Calculated properties

Compound & Space group & System & Method & Remark & Result \\
\hline
rhombohedral Ra$_2$SrMoO$_6$ & R$\bar{3}$ & - & r2SCAN+U, harmonic, at constant volume & - & vibrational heat capacity C$_v$ at 298 K from r2SCAN+U harmonic phonons 209 J/(mol K) \\
trigonal Sc$_2$WO$_6$ & P321 & - & r2SCAN & - & constant-volume heat capacity (Cv, 50 K) 19.8 J/(mol K); constant-volume heat capacity (Cv, 100 K) 60.3 J/(mol K); constant-volume heat capacity (Cv, 200 K) 129.6 J/(mol K); constant-volume heat capacity (Cv, 298 K) 167.4 J/(mol K); constant-volume heat capacity (Cv, 600 K) 206.1 J/(mol K); constant-volume heat capacity (Cv, 1000 K) 217.8 J/(mol K) \\
amorphous Ti55La27Nb18 & - & - & r2SCAN & a learned potential made the glass; the alloy has partly unmixed & density of states at the Fermi level 1.2 per eV per atom; band-structure Sommerfeld coefficient γ$_{band}$ 3.5 ×10⁻⁴ k_B/K per atom \\
SrSb2 & Cmm2 & - & r2SCAN+rVV10 & - & convex hull distance ΔE$_{hull}$ 18 meV atom⁻¹; E$_{coh}$ 3.31 eV atom⁻¹; density of states at the Fermi level 0.21 per eV per atom; bare linear specific-heat coefficient γ$_b$ 1.50 mJ/(mol K²); density ρ 5.79 g/cm3; ΔE$_f$ with SOC -0.802 eV atom⁻¹ \\
orthorhombic TiCoP & Pnma & - & r2SCAN+DMFT at 600 K with a fixed double counting & - & magnetic-ion PDOS normalized to the total DOS at the poorer DMFT gap edge (0 when the gap is absent or determined by a wide band) 0.00 %; electronic heat capacity coefficient by DMFT 1.05 mJ/(mol K²) \\
Mg2Zr6Co5Ru3 & Pm & - & PBEsol+DMFT & - & electronic specific-heat coefficient γ 36.18 mJ/(mol K²) \\
hexagonal IrAl$_3$ & P6$_3$/mmc & - & r2SCAN & - & constant-volume heat capacity (Cv, 50 K) 17.6 J/(mol K); constant-volume heat capacity (Cv, 100 K) 44.8 J/(mol K); constant-volume heat capacity (Cv, 200 K) 75.6 J/(mol K); constant-volume heat capacity (Cv, 298 K) 87.2 J/(mol K); constant-volume heat capacity (Cv, 600 K) 96.4 J/(mol K); constant-volume heat capacity (Cv, 1000 K) 98.4 J/(mol K) \\
rhombohedral La$_2$Mg$_{16}$Pd & R3m & - & r2SCAN & - & convex hull distance ΔE$_{hull}$ 48 meV atom⁻¹; E$_{coh}$ 2.19 eV atom⁻¹; density of states at the Fermi level 0.56 per eV per atom; bare linear specific-heat coefficient γ$_b$ 24.9 mJ/(mol K²); density ρ 2.83 g/cm3 \\
orthorhombic Co$_5$Al & Cmmm & - & r2SCAN & - & convex hull distance ΔE$_{hull}$ 32 meV atom⁻¹; E$_{coh}$ 4.68 eV atom⁻¹; density of states at the Fermi level 0.78 per eV per atom; bare linear specific-heat coefficient γ$_b$ 11.04 mJ/(mol K²); density ρ 7.90 g/cm3 \\
Nb2VAu & P4/mmm & - & r2SCAN & - & convex hull distance ΔE$_{hull}$ 94 meV atom⁻¹; E$_{coh}$ 5.29 eV atom⁻¹; density of states at the Fermi level 0.80 per eV per atom; bare linear specific-heat coefficient γ$_b$ 7.56 mJ/(mol K²); density ρ 10.77 g/cm3; ΔE$_f$ with SOC -0.071 eV atom⁻¹ \\
orthorhombic Y$_3$CSb & Cmmm & - & r2SCAN & - & convex hull distance ΔE$_{hull}$ 43 meV atom⁻¹; E$_{coh}$ 5.29 eV atom⁻¹; density of states at the Fermi level 0.46 per eV per atom; bare linear specific-heat coefficient γ$_b$ 5.45 mJ/(mol K²); density ρ 5.62 g/cm3; ΔE$_f$ with SOC -0.790 eV atom⁻¹ \\
MnFeB3 & Cmcm & - & r2SCAN & - & convex hull distance ΔE$_{hull}$ 31 meV atom⁻¹; E$_{coh}$ 5.58 eV atom⁻¹; density of states at the Fermi level 0.25 per eV per atom; bare linear specific-heat coefficient γ$_b$ 2.95 mJ/(mol K²); density ρ 6.04 g/cm3 \\
tetragonal BaPt$_4$Ge$_4$ & I4/m & - & r2SCAN & - & convex hull distance ΔE$_{hull}$ 23 meV atom⁻¹; E$_{coh}$ 5.13 eV atom⁻¹; density of states at the Fermi level 0.29 per eV per atom; bare linear specific-heat coefficient γ$_b$ 6.21 mJ/(mol K²); density ρ 11.02 g/cm3; ΔE$_f$ with SOC -0.626 eV atom⁻¹ \\
cubic Nb$_3$WO$_8$ & Pm$\bar{3}$m & under uniaxial strain of +0.8% in the [111] direction & PBEsol+DMFT & - & electronic specific-heat coefficient γ 112.43 mJ/(mol K²) \\
kagome Fe3Sn2 & R-3m & - & r2SCAN & - & entropy of lattice vibrations at 50 K 17.5 J/(mol K); entropy of lattice vibrations at 100 K 58.5 J/(mol K); entropy of lattice vibrations at 200 K 127.0 J/(mol K); entropy of lattice vibrations at 298 K 172.5 J/(mol K); entropy of lattice vibrations at 600 K 257.5 J/(mol K); entropy of lattice vibrations at 1000 K 320.5 J/(mol K) \\
trigonal NiSb$_4$Te$_7$ & P$\bar{3}$m1 & pressurized to 2 GPa & PBEsol+DMFT & - & electronic specific-heat coefficient γ 20.14 mJ/(mol K²) \\
tetragonal Co$_4$PtFe$_4$ & I4/mmm & - & PBEsol+DMFT & - & electronic specific-heat coefficient γ 120.33 mJ/(mol K²) \\
cubic Co$_4$SnSi$_7$ & P$\bar{4}$3m & - & r2SCAN & - & directionally averaged linear coefficient of thermal expansion (CTE) at room temperature 8.904 ×10⁻⁶ K⁻¹; macroscopic Grüneisen parameter at room temperature 1.792; molar heat capacity at constant pressure and 300 K 265.8 J/(mol K); S at 298.15 K 271.3 J/(mol K) \\
Ti5AgZn6 & Immm & - & r2SCAN & - & convex hull distance ΔE$_{hull}$ 65 meV atom⁻¹; E$_{coh}$ 3.11 eV atom⁻¹; density of states at the Fermi level 0.53 per eV per atom; bare linear specific-heat coefficient γ$_b$ 15.0 mJ/(mol K²); density ρ 6.63 g/cm3 \\
rhombohedral K$_2$Ti(IO$_3$)$_6$ & R$\bar{3}$ & - & r2SCAN & - & constant-volume heat capacity (Cv, 50 K) 135 J/(mol K); constant-volume heat capacity (Cv, 100 K) 275 J/(mol K); constant-volume heat capacity (Cv, 200 K) 440 J/(mol K); constant-volume heat capacity (Cv, 298 K) 526 J/(mol K); constant-volume heat capacity (Cv, 600 K) 624 J/(mol K); constant-volume heat capacity (Cv, 1000 K) 653 J/(mol K) \\
AgAlSn & P-1 & - & r2SCAN & - & convex hull distance ΔE$_{hull}$ 134 meV atom⁻¹; E$_{coh}$ 3.14 eV atom⁻¹; density of states at the Fermi level 0.36 per eV per atom; bare linear specific-heat coefficient γ$_b$ 2.55 mJ/(mol K²); density ρ 6.83 g/cm3; ΔE$_f$ with SOC 0.106 eV atom⁻¹ \\
Hf4NiSi & P4/mcc & - & r2SCAN & - & convex hull distance ΔE$_{hull}$ 40 meV atom⁻¹; E$_{coh}$ 6.32 eV atom⁻¹; density of states at the Fermi level 0.73 per eV per atom; bare linear specific-heat coefficient γ$_b$ 10.32 mJ/(mol K²); density ρ 12.16 g/cm3; ΔE$_f$ with SOC -0.527 eV atom⁻¹ \\
MoRu5Ga4 & P4/mmm & - & r2SCAN & - & convex hull distance ΔE$_{hull}$ 63 meV atom⁻¹; E$_{coh}$ 5.13 eV atom⁻¹; density of states at the Fermi level 0.78 per eV per atom; bare linear specific-heat coefficient γ$_b$ 18.4 mJ/(mol K²); density ρ 10.65 g/cm3 \\
Tl₂UTe₃O₁₂ & R3̄m, #166 & - & r2SCAN & - & convex hull distance ΔE$_{hull}$ 33 meV atom⁻¹; E$_{coh}$ 4.31 eV atom⁻¹; density of states at the Fermi level 0.10 per eV per atom; bare linear specific-heat coefficient γ$_b$ 4.0 mJ/(mol K²); density ρ 6.89 g/cm3; ΔE$_f$ with SOC -1.472 eV atom⁻¹ \\
monoclinic MgPd$_2$Pt$_4$ & C2/m & - & r2SCAN & - & convex hull distance ΔE$_{hull}$ 58 meV atom⁻¹; E$_{coh}$ 4.99 eV atom⁻¹; density of states at the Fermi level 1.10 per eV per atom; bare linear specific-heat coefficient γ$_b$ 18.20 mJ/(mol K²); density ρ 15.88 g/cm3; ΔE$_f$ with SOC -0.317 eV atom⁻¹ \\
hexagonal Ti$_3$Ag & P6$_3$/mmc & - & PBEsol+DMFT & - & electronic specific-heat coefficient γ 24.996 mJ/(mol K²) \\
Ni2Pt & Cmcm & - & r2SCAN & - & convex hull distance ΔE$_{hull}$ 60 meV atom⁻¹; E$_{coh}$ 5.04 eV atom⁻¹; density of states at the Fermi level 1.16 per eV per atom; bare linear specific-heat coefficient γ$_b$ 8.22 mJ/(mol K²); density ρ 14.01 g/cm3; ΔE$_f$ with SOC -0.042 eV atom⁻¹ \\
cubic EuCu & Pm$\bar{3}$m & - & r2SCAN & - & convex hull distance ΔE$_{hull}$ 77 meV atom⁻¹; E$_{coh}$ 3.08 eV atom⁻¹; density of states at the Fermi level 1.03 per eV per atom; bare linear specific-heat coefficient γ$_b$ 4.84 mJ/(mol K²); density ρ 7.64 g/cm3 \\
rhombohedral Sr$_4$Se$_3$ & R$\bar{3}$m & - & r2SCAN+rVV10 & - & convex hull distance ΔE$_{hull}$ 45 meV atom⁻¹; E$_{coh}$ 4.27 eV atom⁻¹; density of states at the Fermi level 0.20 per eV per atom; bare linear specific-heat coefficient γ$_b$ 3.29 mJ/(mol K²); density ρ 4.06 g/cm3 \\
trigonal RbNpAu$_2$Sb$_2$ & P$\bar{3}$m1 & - & r2SCAN+rVV10 & - & convex hull distance ΔE$_{hull}$ 0.0 meV atom⁻¹; E$_{coh}$ 3.81 eV atom⁻¹; density of states at the Fermi level 0.12 per eV per atom; bare linear specific-heat coefficient γ$_b$ 1.74 mJ/(mol K²); density ρ 9.09 g/cm3; ΔE$_f$ with SOC -0.628 eV atom⁻¹ \\
tetragonal Cu$_2$Al & I4/mmm & - & r2SCAN & - & convex hull distance ΔE$_{hull}$ 12 meV atom⁻¹; E$_{coh}$ 4.01 eV atom⁻¹; density of states at the Fermi level 0.22 per eV per atom; bare linear specific-heat coefficient γ$_b$ 1.53 mJ/(mol K²); density ρ 6.93 g/cm3 \\
orthorhombic CoAu$_2$CuGe$_2$ & Immm & - & PBEsol+DMFT & - & electronic specific-heat coefficient γ 12.600 mJ/(mol K²) \\